DFT results

Formula & Space group & Theory & Result \\
\hline
W2C & P-31m & PBEsol & conventional cell volume (9 atoms) 111.3 Å³ \\
Cu₃BS₃ & Cmc2₁ & PBE & conventional cell volume (Z = 4) 419.4 Å³ \\
HfMo₅Ge₂ & P4̄m2 & r2SCAN+SOC & conventional cell volume 125.0 Å³; number of atoms in the cell 8 \\
InGa₂Al₃N₆ & P31m & r2SCAN & conventional cell volume 138.1 Å³; number of atoms in the cell 12; volume per atom 11.51 Å³ \\
CeNiPb & P6₃/mmc & r2SCAN & conventional cell volume 136.1 Å³; number of atoms in the cell 6 \\
cesium hexafluoroosmate(V) & R3̄m & HSE06 & conventional cell volume (hexagonal axes, Z = 3) 475.3 Å³ \\
InAl₂Sn & Fm3̄m & LAK & conventional cell volume (Z = 4) 359.3 Å³ \\
SrC2O2N2 & R3c & HSE06 & conventional cell volume (hexagonal axes, 126 atoms) 1571 Å³; volume per atom 12.47 Å³ \\
rubidium graphite & Fddd & rev-vdW-DF2 & conventional cell volume 961.9 Å³; number of atoms in the cell 72 \\
CsCl-type CsI & Pm-3m & PBE & conventional cell volume 101.4 Å³; number of atoms in the cell 2 \\
BaReO3 & P63/mmc & r2SCAN & conventional cell volume 407.7 Å³; number of formula units Z 6; volume per atom 13.59 Å³ \\
Na₂H₄InO₄Br & P4/nmm & r2SCAN & conventional cell volume 323.1 Å³; number of atoms in the cell 24; volume per atom 13.46 Å³ \\